Simulation summary

crystal & space group & case & theory & remark & result \\
\hline
LaNiPtZn & R3m & - & DFT-r2SCAN & - & 5d-projected electron count per Pt site in the occupied bands 9.1; occupied Pt 5d band center relative to the Fermi level -3.53 eV; 3d-projected electron count per Zn site in the occupied bands 10; occupied Zn 3d band center relative to the Fermi level -7.33 eV \\
VAt2Cl & Cmcm & - & r2SCAN+rVV10 & - & bandgap calculated with spin–orbit coupling (SOC) 0.00 eV \\
Y$_{6}$WO$_{12}$ (10-11) [R-3]/AlF$_{3}$ (0001) [R-3c] & - & - & r2SCAN+rVV10 & - & work per unit area to separate the interface into two free surfaces 2.35 J/m^2; closest atomic contact across the interface 1.75 Å; interface dipole potential step ΔV -3.72 eV \\
BeCdSi2As4 & I-4 & - & DD-RSH-CAM & - & calculated electronic band gap from the dielectric-dependent range-separated hybrid DD-RSH-CAM 1.79 eV \\
CuIn2PS2 & I-4m2 & Mg on Cu's site, in the growth that favours it most & r2SCAN with HSE06 band edges & - & formation energy (charge +1, Fermi level at VBM) -0.60 eV; formation energy (charge 0, Fermi level at VBM) 0.36 eV \\
Sr$_{2}$Nb$_{2}$O$_{7}$ & Cmcm & - & r2SCAN shifted to the HSE06 gap & - & energy at which direct absorption first reaches 1 per micrometre 4.45 eV; calculated absorption onset energy minus bandgap 0.64 eV; energy at which direct absorption first reaches 10 per micrometre 4.88 eV; direct-transition absorption coefficient α(589 nm) 0.00 per μm; theoretical maximum power conversion efficiency of a 0.5 μm thick solar cell from direct absorption 0.0 % \\
wurtzite BN & - & - & a photovoltaic cell's simulation (drift-diffusion, with HSE06's gap and AMSET on r2SCAN's bands) & - & η$_{PV}$ (405 nm laser illumination) 0.00 % \\
MgTe & F-43m & substitutional copper on the magnesium site, in the growth that favours it most & r2SCAN+rVV10 with HSE06 band edges & - & defect formation energy E^f for a mid-gap Fermi level 0.43 eV \\
Sr$_{2}$Ir$_{4}$InSb$_{3}$(101) slab & P-4m2 & terminated by half a plane of Sr over IrIn & DFT-r2SCAN & - & electron work function 3.10 eV \\
Sn$_{2}$BiAs & R-3m & - & r2SCAN+rVV10 & - & ε$_{2}$^inter(0.5 eV) 57; ε$_{2}$^inter(0.75 eV) 42; ε$_{2}$^inter(1 eV) 65; ε$_{2}$^inter(1.25 eV) 72; ε$_{2}$^inter(1.5 eV) 39; ε$_{2}$^inter(2 eV) 19 \\
Tb$_{2}$Sn$_{2}$O$_{7}$ & Fd-3m & - & DFT-r2SCAN & - & Tb-projected mean phonon frequency 123 cm⁻¹; Sn-projected mean phonon frequency 223 cm⁻¹; O-projected mean phonon frequency 440 cm⁻¹ \\
SrMg4Ge3 & P4/mmm & - & DFT-PBEsol & without LO-TO splitting & highest optical phonon frequency at Γ 290 cm⁻¹ \\
Cs$_{3}$Al$_{2}$P$_{3}$ & P2$_{1}$/m & - & r2SCAN+rVV10 & - & convex hull distance ΔE$_{hull}$ 0.0 meV atom⁻¹; E$_{coh}$ 3.32 eV/atom; theoretical density 3.87 g/cm³ \\
Ta$_{2}$NbO$_{8}$ & C2 & - & DFT-r2SCAN & - & modulus of rigidity (G) 67 GPa; E-modulus 179 GPa \\
LaGeNbSe$_{5}$ & P-1 & - & r2SCAN+rVV10 & the magnetic order is undecided & largest atomic magnetic moment 0.56 μ_B; μ_0M_s 0.05 T; absolute spin polarisation at the Fermi level 60 %; energy of the lowest non-ferromagnetic order relative to the ferromagnetic state 0.0 meV per magnetic atom \\
ZnIn$_{2}$Se$_{2}$S$_{2}$ & C2 & - & r2SCAN+rVV10 & - & electric field gradient V$_{zz}$ at Zn 1.08 ×10²¹ V/m²; η of the EFG at Zn 0.53; abs(C$_{Q}$) for Zn 3.19 MHz; highest ν$_{NQR}$(Zn) 0.914 MHz; electric field gradient V$_{zz}$ at Se -17.3 ×10²¹ V/m²; η of the EFG at Se 0.40 \\
Hg4Te3S & R3m & - & r2SCAN+rVV10 & - & solar absorptance at zero transmittance 66 %; visible transmittance T$_{vis}$ at a film thickness of 10 nm 39 %; width of the hyperbolic region 0.00 eV; mean interband ε″ (800–2500 nm) 4.4 \\
Ti$_{2}$TaPt & Ama2 & - & DFT-r2SCAN & - & 3d-projected electron count per Ti site in the occupied bands 2.9; occupied Ti 3d band center relative to the Fermi level -1.45 eV; 5d-projected electron count per Ta site in the occupied bands 4.1; occupied Ta 5d band center relative to the Fermi level -2.05 eV; 5d-projected electron count per Pt site in the occupied bands 8.8; occupied Pt 5d band center relative to the Fermi level -4.30 eV \\
SrCoZn$_{3}$ & Pm-3m & - & DFT-r2SCAN & - & Sr 4d contribution to N(E$_{F}$) in states per eV per Sr atom 0.68; Co 3d contribution to N(E$_{F}$) in states per eV per Co atom 0.64; Zn 3d contribution to N(E$_{F}$) in states per eV per Zn atom 0.012 \\
amorphous S$_{40.6}$Ge$_{34}$Si$_{14}$Se$_{11.4}$ & - & - & a learned potential & - & mass per unit volume 3.154 g/cm³; atomic density (N) 37.489 atoms/nm³; average coordination number 2.924 \\
Zn$_{2}$MnTeO$_{6}$ & C2/c & - & r2SCAN+U & - & electric field gradient V$_{zz}$ at Zn 2.77 ×10²¹ V/m²; η of the EFG at Zn 0.87; abs(C$_{Q}$) for Zn 8.18 MHz; highest ν$_{NQR}$(Zn) 2.21 MHz; electric field gradient V$_{zz}$ at Mn 4.28 ×10²¹ V/m²; η of the EFG at Mn 0.53 \\
Cu$_{2}$BeSnTe$_{4}$ & I-4 & - & r2SCAN+rVV10 & - & root-mean-square displacement of Cu along one axis at 298 K 0.124 Å; root-mean-square displacement of Be along one axis at 298 K 0.115 Å; root-mean-square displacement of Sn along one axis at 298 K 0.102 Å; root-mean-square displacement of Te along one axis at 298 K 0.100 Å \\
V$_{12}$IrGe$_{3}$ & Pmmm & - & DFT-r2SCAN & - & d$_{NN}$(V–V) 2.26 Å; d$_{NN}$(V–Ge) 2.62 Å; d$_{NN}$(V–Ir) 2.62 Å \\
monoclinic Cl3La6PtRu2 & C2/m & - & r2SCAN+rVV10 & - & La 5d contribution to N(E$_{F}$) in states per eV per La atom 0.48; La 4f contribution to N(E$_{F}$) in states per eV per La atom 0.040; Ru 4d contribution to N(E$_{F}$) in states per eV per Ru atom 0.083; Pt 5d contribution to N(E$_{F}$) in states per eV per Pt atom 0.032; Cl 3p contribution to N(E$_{F}$) in states per eV per Cl atom 0.029 \\